Calculated properties

Formula; Space group; Method; Result
MgPu2I6; C2/m; r2SCAN+rVV10; "energy above the convex hull 35 meV/atom; atomisation energy per atom 3.30 eV per atom; crystallographic density Dx 6.23 g cm⁻³; formation energy with SOC -1.249 eV per atom"
LaPd2Pt; P4/mmm; r2SCAN; "σ_abs/V for a small spherical nanoparticle in water at λ = 400–700 nm 9.7 μm²/μm³; σ_abs/V for a small spherical nanoparticle in water at λ = 700–1350 nm 5.1 μm²/μm³"